DFT results

According to r²SCAN+rVV10, C13H16BF2NO3 (space group P1, #1) has a hull distance of 187 meV/atom, an E_coh of 4.89 eV atom⁻¹ and a mass density of 1.43 g cm⁻³.

At the r2SCAN level, MgIrF6 (space group R-3) shows a hull distance of 0.0 meV/atom, an E_coh of 4.25 eV atom⁻¹, a mass density of 5.51 g cm⁻³, a spin-orbit-corrected formation energy per atom of -2.515 eV atom⁻¹ and a SOC-corrected cohesive energy of 4.19 eV atom⁻¹.